DFT results

At the DFT-r2SCAN level, TiNi9Si2 (space group P4/mmm, #123) shows a volume of 10.7 Å³/atom. According to DFT-HSE06, Ag2CdSnSe4 (space group Pm, #6) has a theoretical band gap of 0.00 eV. At the DFT-r2SCAN level, CaPtAg (space group Cmcm) shows a states at the Fermi level of 0.30 per eV per atom. At the r2SCAN with HSE06 band edges level, a CaPb gate on Al2O3 (remark: a learned potential made the glass; doubtful) shows a hole barrier of 5.01 eV. According to DFT-r2SCAN, Mg5Pd (space group Cmmm, #65) has an electrons per atom (filled shells, Pd 4d) of 9.7 and a band centre from the Fermi level (filled shells, Pd 4d) of -3.16 eV. At the DFT-HSE06 level, interstitial lithium diffusion in β-Si3N4 (space group P63/m, #176) (1+ charge state) shows a migration barrier (along [0 0 1]) of 0.03 eV. At the r2SCAN+rVV10 shifted to the HSE06 gap level, ordered Ba3BiSb0.5As0.5 (space group P21/c, #14) shows a refractive index at 589 nm (along b) of 3.86, a refractive index at 589 nm (at 8° from a) of 3.81 and a refractive index at 589 nm (nearly perpendicular to the ab plane) of 4.04. At the r2SCAN+rVV10 shifted to the HSE06 gap level, ordered RbMg0.5Zn0.5Cl3 (space group R-3m, #166) shows a refractive index at long wavelengths of 1.72, an electronic permittivity of 2.94, a refractive index at 589 nm of 1.74, a birefringence at long wavelengths of 0.005, a birefringence at 589 nm of 0.005 and a Abbe number of 47.